Stillinger-Weber (force field) predicts that CdTe has a unit cell volume of 271.8 Å³ and a number of atoms in the cell of 8.